Q: What does the study of a molecule's splitting in DFT (r²SCAN, on a path from the gas that only a learned potential relaxed) give for the (100) Mg2Ni2Si surface in Immm, orthorhombic?
A: The activation barrier E_a for dissociative adsorption of H2(g) calculated with the r2SCAN functional is 0.00 eV.